BGaO4Pb(101) slab (Pnma), terminated by O over B, Pb, 2 O, Pb and O, from the bulk band edges; r2SCAN; surface ionisation energy 7.01 eV
RhPt3 (I4/mmm); r2SCAN; calculated band gap 0.00 eV
BaN2Si (I-42d), +2.4% biaxial strain in the (110) plane, other dimensions held; BLYP; strain energy 13.37 meV per atom; average in-plane stress (tensile positive) 5.457 GPa
MnCo2Sn (Fm-3m), Li substituting for Co, 12.5% Li; PBEsol+DMFT; highest long-lived on-site d-electron moment in the paramagnetic (PM) phase 3.484 Bohr magnetons; max. instantaneous d moment 3.642 Bohr magnetons